DFT results

CoRhSn<sub>4</sub> [I4/mcm] was studied in r²SCAN, where its number of 3d electrons per cobalt atom in filled states equals 7.9, its DOS-weighted average of E − E<sub>F</sub> over occupied Co 3d states equals -2.21 eV, its number of 4d electrons per rhodium atom in filled states equals 8.5, its DOS-weighted average of E − E<sub>F</sub> over occupied Rh 4d states equals -3.19 eV, its number of 5s electrons per tin atom in filled states equals 1.4 and its DOS-weighted average of E − E<sub>F</sub> over occupied Sn 5s states equals -7.69 eV.

Within r²SCAN, CrFe<sub>2</sub>Rh<sub>5</sub> [Pbam] is found to have a number of 3d electrons per chromium atom in filled states of 4.9, a DOS-weighted average of E − E<sub>F</sub> over occupied Cr 3d states of -2.26 eV, a number of 3d electrons per iron atom in filled states of 6.4, a DOS-weighted average of E − E<sub>F</sub> over occupied Fe 3d states of -3.46 eV, a number of 4d electrons per rhodium atom in filled states of 8.3 and a DOS-weighted average of E − E<sub>F</sub> over occupied Rh 4d states of -2.74 eV.